Computed values

With r2SCAN+U, we obtain for Cu3Ga2(SeO3)6 [P21/c] a magnetic moment of 0.00 μB per formula unit. With r2SCAN, we obtain for NaGaPb2 [P2/m] a total magnetization per formula unit of 0.00 Bohr magnetons. Calculations on the cesium platinum sulfide CsPt2S3 [R-3m, rhombohedral] with r2SCAN+rVV10 yield a total spin moment of 0.00 μB per formula unit. With r2SCAN, we obtain for the sodium silver fluoride NaAgF2 [P63/mmc, hexagonal] a magnetic moment of 0.00 μB per formula unit. Calculations on double perovskite Ba2MnWO6 with HSE06 yield a total magnetic moment of 0.00 μB per formula unit. With r2SCAN, we obtain for the Y-Ag-In compound Y4AgIn3 [P4/mmm, tetragonal] (remark: the magnetic order is undecided) a total magnetic moment of 0.13 μB per formula unit. Calculations on the Hf-Zr-Ga compound Hf3Zr2Ga3 [P63/mcm, hexagonal] with r2SCAN yield a total magnetization per formula unit of 1.11 Bohr magnetons. With r2SCAN, we obtain for the Co-Ni compound Co13Ni2 [P-1, triclinic] a total magnetic moment of 26.53 μB per formula unit. With HSE06, we obtain for thortveitite (Sc2Si2O7) a magnetic moment per formula unit of 0.00 μB. Calculations on Sr2TeSe [R-3m, rhombohedral] with r2SCAN+rVV10 yield a total spin moment of 0.00 μB/formula unit. Calculations on Ca4TiN4 [P-1] with r2SCANh yield a magnetic moment of 0.00 μB/formula unit. With LDA, we obtain for the europium copper phosphide EuCuP [P63/mmc, hexagonal] a total magnetic moment of 6.97 μB per formula unit. Calculations on the Fe-Mn-Ni compound Fe2MnNi [Fm-3m, cubic] with HSE06 (remark: another spin order may be lower) yield a net moment of 11.57 μB/formula unit. Calculations on the Cs-Au compound Cs2Au [Pbcn, orthorhombic] with r2SCAN (remark: the magnetic order is undecided) yield a total magnetic moment of 0.57 μB per formula unit. Calculations on the Ba-Co-Al compound BaCo2Al9 [P6/mmm, hexagonal] with r2SCAN yield a magnetic moment of 0.00 μB per formula unit. Calculations on the cesium iron cobalt fluoride Cs2Fe3CoF10 [P-1, triclinic] with r2SCAN (remark: another spin order may be lower) yield a magnetic moment of 1.02 μB per formula unit. With N12, we obtain for Mn3PdC [Pm-3m] (remark: not the ground state) a total magnetic moment of 7.94 μB/formula unit. Calculations on Cs3Cd2As2F13 [C2/m, monoclinic] with r2SCAN yield a total magnetic moment per formula unit of 0.00 μB. Calculations on SnICl [Pnma, orthorhombic] with rev-vdW-DF2 yield a magnetic moment of 0.00 μB per formula unit. With r2SCAN, we obtain for Ga3Al7Se15 [Cm] a total magnetic moment per formula unit of 0.00 μB. With r2SCAN, we obtain for the calcium chromium rhodium phosphide CaCrRhP2 [I-4m2, tetragonal] a magnetic moment per formula unit of 0.00 μB. Calculations on MnFe2Al3 [Cmmm] with r2SCAN (remark: another spin order may be lower) yield a total magnetic moment of 6.72 μB/formula unit. With r2SCAN, we obtain for Sr2ScAsS2 [I4/mmm, tetragonal] a magnetic moment per formula unit of 0.00 μB. With r2SCAN, we obtain for the platinum boride Pt2B [Fm-3m, cubic] a net magnetic moment of 0.00 μB/formula unit.